Simulation summary

With rev-vdW-DF2, we obtain for PbSnI6 [R3] a cell volume V (hexagonal axes) of 993.0 Å³ and a number of formula units Z of 3.